Ca1 Cd1 Cl1 P1 in P$\bar{3}$m1 by r²SCAN+rVV10 => unit cell volume 194.7 Å³, number of atoms in the cell 8
strontium titanium tin oxide Sr$_{2}$TiSnO$_{6}$ in Fm$\bar{3}$m by DFT-PBEsol => unit cell volume (Z = 4) 506.1 Å³
2H-CuAlO2 in P63/mmc by DFT-PBEsol => unit cell volume 79.41 Å³, number of formula units Z 2
Mn-Cu compound MnCu$_{2}$ in P4/nmm by DFT-r2SCAN => unit cell volume 74.88 Å³, number of formula units Z 2